DFT results

Na₂CdTeS (P3m1, trigonal), at a temperature of 300 K by r2SCAN+rVV10 → cutoff frequency for 50% of the phonon heat transport 36 cm-1, cutoff frequency for 90% of the phonon heat transport 127 cm-1
YPSe₂S₂ (P1̄, triclinic), at a temperature of 600 K by r2SCAN+rVV10 → cutoff frequency for 50% of the phonon heat transport 30 cm-1, cutoff frequency for 90% of the phonon heat transport 89 cm-1
ScGa(BO₃)₂ (R3̄, rhombohedral), at a temperature of 600 K by r²SCAN → cutoff frequency for 50% of the phonon heat transport 115 cm-1, cutoff frequency for 90% of the phonon heat transport 298 cm-1
RbBS3 (P21/c), at 300 K by r²SCAN → cutoff frequency for 50% of the phonon heat transport 63 cm-1, cutoff frequency for 90% of the phonon heat transport 258 cm-1
PtGeO₄ (C2/m, monoclinic), at a temperature of 300 K by r2SCAN+rVV10 → cutoff frequency for 50% of the phonon heat transport 83 cm-1, cutoff frequency for 90% of the phonon heat transport 196 cm-1
RuTeSe (P2₁3, cubic), at a temperature of 600 K by r²SCAN → cutoff frequency for 50% of the phonon heat transport 75 cm-1, cutoff frequency for 90% of the phonon heat transport 165 cm-1
GaMoO3 (C2/c), at 300 K by r2SCAN+U → cutoff frequency for 50% of the phonon heat transport 58 cm-1, cutoff frequency for 90% of the phonon heat transport 159 cm-1
ytterbium aluminum borate (R32, rhombohedral), at a temperature of 600 K by r²SCAN → cutoff frequency for 50% of the phonon heat transport 152 cm-1, cutoff frequency for 90% of the phonon heat transport 405 cm-1